When SnInMg₆ in P-6m2 is calculated with r2SCAN, the distance to the convex hull is 42 meV/atom, the cohesive energy of the solid is 2.10 eV/atom, the DOS at the Fermi level is 0.34 per eV per atom, the unenhanced Sommerfeld coefficient γ is 6.40 mJ/(mol K²), the ρ is 3.55 g/cm³ and the formation enthalpy with spin-orbit coupling is -0.112 eV/atom.